DFT results

| Formula | Space group | Theory | Result |
|---|---|---|---|
| Ba₆Ga₂O₃N₄ | #2 | r²SCAN | unit cell volume (Z = 1) 310.7 Å³ |
| CaEuH₂Br₂ | #99 | r²SCAN | unit cell volume 122.1 Å³; number of atoms in the cell 6; volume per atom 20.35 Å³ |
| Ag₂HfBr₅Cl | #8 | HSE06+D3 | unit cell volume (Z = 2) 535.3 Å³; volume per atom 29.74 Å³ |
| LaSiP3 | Pna21 | r²SCAN | unit cell volume (Z = 8) 886.4 Å³; volume per atom 22.16 Å³ |
| RhCo₂Pt₂Al₅ | #123 | r²SCAN | unit cell volume 130.0 Å³; number of formula units Z 1 |
| Cu₄MnTe₄ | #121 | SevenNet-0 (machine-learned potential) | unit cell volume 430.8 Å³; number of formula units Z 2 |
| Zr₃ZnN | #63 | r²SCAN | unit cell volume 342.0 Å³; number of atoms in the cell 20 |
| Zr₆CoAl₂ | #189 | r²SCAN | unit cell volume 181.6 Å³; number of formula units Z 1; volume per atom 20.18 Å³ |